BaIn2P2 [P63/mmc] / r2SCAN / net magnetisation per formula unit 0.00 μB
NiHfSe4 [P6_3/mmc, No. 194] / r2SCAN+rVV10 / total spin moment 0.00 μB/formula unit
baryte (BaSO4) / r2SCAN / net magnetic moment 0.00 μB/formula unit
CoPdNi [P3m1, No. 156] / RPBE (remark: another spin order may be lower) / magnetic moment per formula unit 2.81 μB
Tl12Sb [Im-3, No. 204] / r2SCAN / total magnetic moment 0.00 μB per formula unit
Ba2CaWO6 [C2/m, No. 12] / r2SCANh / total spin moment 0.00 μB per formula unit
HfTaV2O6 [R3, No. 146] / BEEF-vdW (remark: not the ground state) / total spin moment 5.0 μB per formula unit
ZrReP [Pnma, No. 62] / r2SCAN / magnetic moment per formula unit 0.00 μB